Computed values

Formula  Symmetry  Theory  Remark  Result
Ge2Cl  P-3m1, trigonal  r2SCAN+D4  or more  largest principal value of the conduction-band effective mass tensor 50 m_0
Sr8TiSn3O16  Immm  r2SCAN meta-GGA  or more  largest principal value of the conduction-band effective mass tensor 50 m_0
LaIn2I5  P21/m  r2SCAN+rVV10  or more  largest principal value of the conduction-band effective mass tensor 50 m_0; hole effective mass in the heaviest direction 50 m_0
tetragonal PbTiO3  P4mm  r2SCAN+rVV10  or more  largest principal value of the conduction-band effective mass tensor 50 m_0
Li2MnBr4  Cmmm, orthorhombic  r2SCAN+U  or more  largest principal value of the conduction-band effective mass tensor 50 m_0; hole effective mass in the heaviest direction 50 m_0
MgMnBr5  P1  r2SCAN+rVV10  or more  largest principal value of the conduction-band effective mass tensor 50 m_0
BeCN2  Cm, monoclinic  a calculation of effective masses (r2SCAN on HSE06's structure, without spin-orbit coupling)  or more  largest principal value of the conduction-band effective mass tensor 50 m_0; hole effective mass in the heaviest direction 50 m_0
LaMg2I7  C2/m, monoclinic  a calculation of effective masses (r2SCAN on HSE06+D3's structure, without spin-orbit coupling)  or more  largest principal value of the conduction-band effective mass tensor 50 m_0
InSn2IBr4  I4/mcm, tetragonal  r2SCAN+rVV10  or more  largest principal value of the conduction-band effective mass tensor 50 m_0
Pb2GaNbO6  Amm2, orthorhombic  r2SCAN meta-GGA  or more  largest principal value of the conduction-band effective mass tensor 50 m_0
alpha-ZrI2  P21/m  r2SCAN meta-GGA  or more  largest principal value of the conduction-band effective mass tensor 50 m_0
Li11BiO7  C2/c  r2SCAN meta-GGA  or more  largest principal value of the conduction-band effective mass tensor 50 m_0; hole effective mass in the heaviest direction 50 m_0